CaSe2O5 [Pbcn] by DFT (r2SCAN) → electron mass (along c) 0.89 m_e, electron mass (along b) 1.7 m_e, electron mass (along a) 1.9 m_e
CoTa2S6 [C2/m] by r2SCAN+rVV10 → electron mass (along b) 0.75 m_e, electron mass (at 15° from [101]) 1.8 m_e, electron mass (at 3° from [10−1]) 13 m_e
BiNb3(PO4)6 [R3] by DFT (r2SCAN) → electron mass (in the ab plane) 6.5 m_e, electron mass (along c) 9.6 m_e
Sc4Zr3O12 [P-1] by DFT (r2SCAN) → electron mass (at 16° from [01−1]) 3.6 m_e, electron mass (at 25° from [1−1−1]) 5.8 m_e, electron mass (at 12° from the normal to the bc plane) 9.7 m_e
SeOF2 [Pca2_1] by r2SCAN+rVV10 → electron mass (along c) 0.61 m_e, electron mass (along a) 1.1 m_e, electron mass (along b) 6.1 m_e
BaSn2S4 [Pnma] by r2SCAN+rVV10 → electron mass (along c) 0.53 m_e, electron mass (along b) 0.81 m_e, electron mass (along a) 2.4 m_e
Tb3CuSnS7 [P63] by DFT (r2SCAN) → electron mass (in the ab plane) 1.6 m_e, electron mass (along c) 0.39 m_e
Mn2PtO6 [P321] by r2SCAN+U → electron mass (in the ab plane) 2.0 m_e, electron mass (along c) 1.8 m_e
Sr2ScReO6 [P2_1/c] by DFT (r2SCAN) → electron mass (at 22° from the normal to the bc plane) 1.5 m_e, electron mass (along b) 4.1 m_e, electron mass (at 2° from [10−1]) 14 m_e
Zn2Ti3O8 [R-3m] by DFT (r2SCAN) → electron mass (in the ab plane) 1.0 m_e, electron mass (along c) 0.86 m_e
Cs2BaThS4 [P2/m] by r2SCAN+rVV10 → electron mass (along b) 0.45 m_e, electron mass (along [101]) 0.54 m_e, electron mass (at 4° from [10−1]) 1.7 m_e
Gd3Al4AmO12 [Pm] by DFT (r2SCAN) → electron mass (at 13° from the normal to the bc plane) 4.1 m_e, electron mass (at 13° from c) 7.9 m_e
K2TeF6 [P31c] by DFT (r2SCAN) → electron mass (in the ab plane) 1.9 m_e, electron mass (along c) 1.1 m_e
Sn3Se2Cl2 [C2/m] by r2SCAN+rVV10 → electron mass (normal to the ab plane) 0.15 m_e, electron mass (along b) 0.24 m_e, electron mass (along a) 0.48 m_e
CaSe2O6 [P2_1/c] by DFT (r2SCAN) → electron mass (at 16° from a) 1.3 m_e, electron mass (at 16° from the normal to the ab plane) 4.0 m_e, electron mass (along b) 11 m_e
SrLaAgS3 [Pnma] by r2SCAN+rVV10 → electron mass (along b) 0.47 m_e, electron mass (along a) 1.4 m_e, electron mass (along c) 6.8 m_e
Rb2LiUS4 [P2/m] by r2SCAN+rVV10 → electron mass (along b) 16 m_e, electron mass (along a) 22 m_e
KLiIrCl6 [P-31c] by r2SCAN+rVV10 → electron mass (in the ab plane) 11 m_e, electron mass (along c) 25 m_e
RaAgTeF [P4/nmm] by r2SCAN+rVV10 → electron mass (in the ab plane) 0.22 m_e, electron mass (along c) 0.30 m_e
Ra2CmO4 [Pbam] by DFT (r2SCAN) → electron mass (along b) 2.4 m_e, electron mass (along c) 3.2 m_e, electron mass (along a) 5.5 m_e
AlGeF5 [Immm] by DFT (r2SCAN) → electron mass (along a) 0.61 m_e, electron mass (along b) 0.80 m_e, electron mass (along c) 6.2 m_e
KLa2NbO6 [C2/m] by DFT (r2SCAN) → electron mass (along b) 1.4 m_e, electron mass (at 6° from the normal to the bc plane) 4.0 m_e, electron mass (at 6° from c) 10 m_e
KAl(BH4)4 [Fddd] by DFT (r2SCAN) → electron mass (along c) 0.92 m_e, electron mass (along a) 1.4 m_e, electron mass (along b) 3.1 m_e
NdDyS3 [Pnma] by DFT (r2SCAN) → electron mass (along b) 0.38 m_e, electron mass (along c) 0.39 m_e, electron mass (along a) 0.43 m_e